Simulation summary

formula	space group	method	result
MgCd₃Te₄	#121	PET-OMAD-S (machine-learned potential)	unit-cell volume (16 atoms) 544.3 Å³
TaNbV2N4	Pm	DFT (PBE)	cell volume 157.9 Å³; number of formula units Z 2
TlBiCl₆	#5	optB86b-vdW	unit cell volume (Z = 2) 472.8 Å³
In₄Sb₃Bi	#25	DFT (PBE)	cell volume V (Z = 1) 302.3 Å³
ZnCd₃Se₄O₁₂	#2	DFT-LDA	cell volume V (20 atoms) 244.1 Å³; volume per atom 12.20 Å³
MgSbAs	#24	SevenNet-0 (machine-learned potential)	volume of the unit cell 333.7 Å³; number of formula units Z 4
ZnAlPSe	#26	r2SCAN meta-GGA	unit cell volume (16 atoms) 351.2 Å³
NaHg2O2I	P6222	DFT (PBE)	conventional cell volume 412.9 Å³; number of formula units Z 3
Fr8Pd4SbP3	Imm2	DFT (PBEsol)	cell volume 1163 Å³; number of atoms in the cell 32; volume per atom 36.34 Å³
C₅H₉Br₃O₂	#11	r2SCAN+rVV10	unit cell volume 437.8 Å³; number of formula units Z 2
LiSrAlF₆	#149	PET-MAD-S 1.6 (machine-learned potential)	cell volume V (Z = 1) 114.4 Å³
Au₃Li₄	#71	r2SCAN meta-GGA	cell volume (Z = 2) 207.9 Å³